Calculated properties

amorphous Si82H18 at 2.341 g/cm³ was studied in r2SCAN+rVV10 (remark: a learned potential made the glass), where its modulus of elasticity equals 101.266 GPa, its mean coordination number (MCN) equals 4.026, its average nearest-neighbor bond length equals 2.326 Å, its formation energy equals 0.256 eV atom⁻¹ and its calculated pressure equals 4.883 GPa. SiB:H glass (20 at.% Si, 56 at.% B and 24 at.% H, 1.552 g/cc) was studied in r2SCAN+rVV10 (remark: a learned potential made the glass), where its modulus of elasticity equals 59.5 GPa, its mean coordination number (MCN) equals 5.42, its average nearest-neighbor bond length equals 1.904 Å, its formation energy equals 0.172 eV atom⁻¹ and its calculated pressure equals -1.8 GPa. SiC0.544N0.211 glass (2.736 g/cc) was studied in r2SCAN+rVV10 (remark: a learned potential made the glass), where its modulus of elasticity equals 229.656 GPa, its average nearest-neighbor bond length equals 1.966 Å, its formation energy equals -0.045 eV atom⁻¹ and its calculated pressure equals -5.075 GPa. RhYGe in Pnma was studied in r²SCAN, where its modulus of elasticity equals 157 GPa, its Poisson's ratio ν equals 0.29, its theoretical density equals 7.83 g/cm^3, its K equals 127 GPa, its A^U equals 0.40 and its Pugh's ratio B/G equals 2.10.